Crystal & Space group & Functional & Cell volume (Z = 3) [Å³] & Volume per atom [Å³] \\
\hline
MoTiN₂ & P6̄ & r2SCAN & 126.5 & 10.54 \\